Calculated properties

hexagonal GaInO$_3$ (P6$_3$/mmc), O$_\text{i}$, in the growth that favours it most
functional: r²SCAN with HSE06 band edges
ΔE$_f$(q = +2) with the Fermi energy at the VBM: 1.93 eV
ΔE$_f$(q = +1) with the Fermi energy at the VBM: 2.37 eV
ΔE$_f$(q = 0) with the Fermi energy at the VBM: 3.51 eV
ΔE$_f$(q = -1) with the Fermi energy at the VBM: 6.39 eV
ΔE$_f$(q = -2) with the Fermi energy at the VBM: 8.81 eV